First-principles data

MgAg$_2$SnTeSe$_3$ (#8) by SevenNet-l3i5 (machine-learned potential) -> unit cell volume 476.7 Å³, number of atoms in the cell 16, volume per atom 29.80 Å³